Within HSE06, Agᵢ diffusion in SiC (silicon carbide) [F4̄3m] (3C, charge state +1) is found to have a migration energy (E_m) for three-dimensional transport of 1.12 eV.